Computed values

Cu2SiSe2S in #36
functional: r2SCAN
powder d_eff: 24.5 pm/V
maximum SHG coefficient d for parallel pump and harmonic polarizations: 30.9 pm/V
Miller coefficient: 0.048 pm/V